r²SCAN predicts that Ba$_2$Ga$_3$Mg [Cm] has a colour CIELAB (L*) of 79, a colour CIELAB (a*) of 0.00, a colour CIELAB (b*) of -3 and a colour CIELAB (C*) of 3.
PET-OMat-S (machine-learned potential) predicts that InNbO$_4$ [P2/c] (+1.5% uniaxial strain along [010]) has an energy relative to the unstrained cell of 1.261 meV/atom and a uniaxial stress, positive in tension of 2.102 GPa.